According to r2SCAN+rVV10, C2H2F5N3S (P21/c) has an electrons per atom (filled shells, S 3p) of 1.4, a band centre from the valence band top (filled shells, S 3p) of -9.31 eV, an electrons per atom (filled shells, F 2p) of 5.3 and a band centre from the valence band top (filled shells, F 2p) of -4.89 eV.
At the r2SCAN+U level, MnGeTeO6 (P-31c) shows an elastic constant (C11) of 319 GPa, an elastic constant (C12) of 143 GPa, an elastic constant (C13) of 69.5 GPa, an elastic constant (C33) of 160 GPa, an elastic constant (C44) of 46.8 GPa and an elastic constant (C15) of 1.9 GPa.
According to r²SCAN, BiCuO(AsO4) (P-1) has an elastic constant (C45) of 3.2 GPa, an elastic constant (C46) of 5.9 GPa and an elastic constant (C56) of 8.6 GPa.
At the r²SCAN level, chromium ditelluride (CrTe2) (C2/m) (spins parallel) shows a density of states within about 0.4 eV of the Fermi level of 0.433 states/eV per atom, a spin polarisation near the Fermi level of 36.38 % and a largest spin moment on one atom of 2.772 μB.
At the r2SCAN+U level, NaMn2Mo2O10H3 (C2/m) shows an energy above hull of 0.0 meV/atom and a density of 3.79 g/cm³.
At the HSE06+SOC level, electrons in PbZrO3 (Pnma) shows a highest power factor over relaxation time (with a coefficient of at least 100 microvolt per K, 600 K) of 18 ×10¹⁰ W/(m K² s).
At the r2SCAN+rVV10 level, ScRh2Ni (P4/mmm) (on the lattice of ScRh2Pt) shows a density of states within about 0.2 eV of the Fermi level of 1.019 states/eV per atom, a mean Fermi velocity of 3.321 10⁵ m/s, a spin polarisation near the Fermi level of -5.53 % and a largest spin moment on one atom of 0.693 μB.
According to r²SCAN, NaLiMgO2 (P3m1) has an electron effective mass of 0.42 m_e.
According to PBEsol, Ti5MoAl2C4 (P-3m1) has a bulk modulus of 176 GPa.
At the r2SCAN with HSE06 band edges level, lead on the thallium site in thallous formate (TlHCO2) (Pnna) shows a zero phonon line (hole capture at charge 0) of 3.39 eV, a relaxation energy (hole capture at charge 0) of 1.19 eV, a mean phonon energy (hole capture at charge 0) of 41 meV, an emission peak if radiative (hole capture at charge 0) of 2.20 eV and an emission width at 300 K (hole capture at charge 0) of 0.64 eV.
At the r2SCAN+rVV10 level, the (001) surface of NaBr·2H2O (P21/c) (ending in Na over H, from the bulk band edges) shows a surface electron affinity of 2.3 eV.
According to r2SCAN+rVV10, a-Ta0.73Hf0.19Nb0.08O2.405 (remark: a learned potential made the glass) has a Cahill-Pohl minimum thermal conductivity at 300 K of 0.80 W/(m K), a Cahill-Pohl minimum thermal conductivity at high temperature of 0.86 W/(m K), a longitudinal speed of sound of 4.23 km/s and a transverse speed of sound of 2.32 km/s.
At the Stillinger-Weber (force field) level, Cd3HgZn3Te7 (R3m) shows a lowest optical phonon at the zone centre (negative if imaginary) of 19.75 cm⁻¹.
At the r²SCAN level, Pt2Zn (C2/m) shows a plasma frequency of 4.55 eV, a rms Fermi velocity of 4.78 ×10⁵ m/s, a resistivity times mean free path of 12.5 ×10⁻¹⁶ Ω m², a lowest plasma frequency of 4.19 eV, a highest plasma frequency of 4.74 eV and a resistivity times mean free path along best axis of 11.6 ×10⁻¹⁶ Ω m².
According to r2SCAN+rVV10 shifted to the HSE06 gap, K2SeI2Br4 (I4/m) has a refractive index at long wavelengths of 2.46, an electronic permittivity of 6.07, a refractive index at 589 nm of 2.93, a birefringence at long wavelengths of 0.320, a birefringence at 589 nm of 0.742 and an onset of direct absorption at 1 per μm of 2.44 eV.
At the r2SCAN+rVV10 level, Ca3GaN3 (P63/m) shows a magnetic moment of 0.0 μB/atom.
According to r²SCAN, the 99Ru Mössbauer spectrum of TlBa2RuO6 (C2/m) has an isomer shift against Ru metal (Ru) of 0.00 mm/s, a quadrupole coupling (Ru) of 0.03 mm/s, a field gradient Vzz (Ru) of 0.34 ×10²¹ V/m² and a field gradient's asymmetry (Ru) of 0.50.
At the r²SCAN level, Ir5In3 (Cmmm) shows a states at Fermi level with spin-orbit coupling of 0.76 per eV per atom.
At the r2SCAN+rVV10 with HSE06 band edges level, an oxygen monovacancy in Ba3Sb2O (Pbam) (in the growth that favours it most) (remark: further charges may be stable) shows a formation energy with Fermi level in mid gap of 0.71 eV.
At the r2SCAN+SOC level, electrons in CaMgSn (Pnma) (remark: The undoped crystal's own electrons and holes change the coefficient by 10 μV/K or more up to 10²⁰ per cm³ at 300 K, up to 10²⁰ at 600 K and up to 10²⁰ at 900 K, and the second set's often at heavier doping and lower temperature too. Those values hang on the overlap, and on giving electrons and holes the same relaxation time. r2SCAN can close a real gap. HSE06 gives these bands no gap) shows a highest power factor over relaxation time (300 K) of 13 ×10¹⁰ W/(m K² s), a highest power factor over relaxation time (600 K) of 36 ×10¹⁰ W/(m K² s) and a highest power factor over relaxation time (900 K) of 58 ×10¹⁰ W/(m K² s).
According to HSE06, Tl2InPaTe4 (P2/m) has a theoretical band gap of 0.0 eV.
According to r²SCAN, a dilute Au solute in Y15AuSi16 (Cmm2) (remark: with the Au on Si) has a heat of solution of the dopant of -1.17 eV, a heat of solution of the dopant at saturation of 0.31 eV, a change of volume by one atom of the dopant of 8.1 Å³ and a binding energy of the dopant with a vacancy of -0.08 eV.
According to r²SCAN, Ba3Au2Sn4 (C2/m) has a unscreened plasma energy of free electrons of 2.19 eV, a least unscreened plasma energy over polarisations of 1.27 eV, a lowest plasmon of 10.30 eV, a sunlight absorbed by an opaque piece of 55 %, a daylight through a 10 nm film of 37 % and a width of hyperbolic range of 0.00 eV.
According to r2SCAN+rVV10, Cs2RbUSe4 (P2/m) has an electron effective mass of 7.40 m_e.